Computed values

| formula | space group | method | density of states at the Fermi level [per eV per atom] |
|---|---|---|---|
| RhZrSc2 | Imm2 | r2SCAN | 0.80 |